MoTeSe [Pnnm, No. 58] | HSE | computed least direct gap: 1.38 eV | computed band gap with spin-orbit coupling: 1.20 eV
NbNiFrO₂F₄ [C2, No. 5] | r2SCAN+U | computed least direct gap: 3.63 eV | computed band gap with spin-orbit coupling: 3.55 eV
Rb₂ZrW₃O₁₂ (rubidium zirconium tungsten oxide) [R-3m, No. 166] | HSE | computed least direct gap: 4.02 eV | computed band gap with spin-orbit coupling: 3.75 eV | computed least direct gap with spin-orbit coupling: 4.00 eV
BaY2GeN4 [Cmcm] | HSE | computed least direct gap: 1.91 eV | computed band gap with spin-orbit coupling: 1.85 eV
Ag₂PbSnBr₆ (silver lead tin bromide) [R-3, No. 148] | r2SCAN+rVV10 | computed least direct gap: 2.50 eV | computed band gap with spin-orbit coupling: 1.84 eV
Ba₄Mn₂O₇ (barium manganese oxide) [Cmce, No. 64] | HSE | computed least direct gap: 3.20 eV
BaHf₄N₆ (barium hafnium nitride) [Cmcm, No. 63] | HSE | computed least direct gap: 1.25 eV | computed band gap with spin-orbit coupling: 1.24 eV | computed least direct gap with spin-orbit coupling: 1.24 eV
Tl₂AgPdF₆ (thallium silver palladium fluoride) [I4/m, No. 87] | HSE | computed least direct gap: 0.77 eV
RuRh₂Si₄ (ruthenium rhodium silicide) [I4₁/a, No. 88] | HSE | computed least direct gap: 0.36 eV
Li₃NbO₄ (lithium niobium oxide) [I-42m, No. 121] | HSE | computed least direct gap: 6.98 eV | computed band gap with spin-orbit coupling: 6.96 eV
KRbTeO₃ [P321, No. 150] | HSE | computed least direct gap: 4.93 eV | computed band gap with spin-orbit coupling: 4.73 eV | computed least direct gap with spin-orbit coupling: 4.92 eV
Ba₂MgRhO₆ (barium magnesium rhodium oxide) [Fm-3m, No. 225] | HSE | computed least direct gap: 1.00 eV